1. tetragonal As4Be2GePb (I-4): Boltzmann equation in r2SCAN Wigner coherence term as a fraction of the total lattice thermal conductivity at 300 K (r2SCAN, Boltzmann transport) 0.26 %, r2SCAN Boltzmann-transport lattice thermal conductivity anisotropy (highest/lowest direction) at 300 K 1.23, lowest principal lattice thermal conductivity at 300 K from the phonon Boltzmann equation with r2SCAN force constants 16.76 W/(m K), average relative linewidth ⟨Γ/ω⟩ at 300 K from the r2SCAN phonon Boltzmann equation 0.41 %, BTE-calculated mean phonon thermal conductivity κph at 300 K using the r²SCAN functional 19.38 W/(m K)